Simulation summary

[r2SCAN+SOC] LaP₃O₉ (C222₁, No. 20), valence-band holes: Seebeck coefficient at 900 K (doping 1e+18 per cm³) = 791 μV/K, Seebeck coefficient at 900 K (doping 1e+19 per cm³) = 592 μV/K, Seebeck coefficient at 900 K (doping 1e+20 per cm³) = 393 μV/K, Seebeck coefficient at 900 K (doping 1e+21 per cm³) = 190 μV/K
[DFT (r2SCAN)] BaSr₂Al₆ (P6/mmm, No. 191): interband ε2 (3 eV) = 13, interband ε2 (5 eV) = 5.7
[DFT (PBEsol)] ZrTa₃Al₂C₂ (P3m1, No. 156): volume = 14.7 Å³ per atom
[hybrid DFT (HSE06)] Cs₂Ba₂NpO₆ (C2/m, No. 12): calculated band gap = 4.19 eV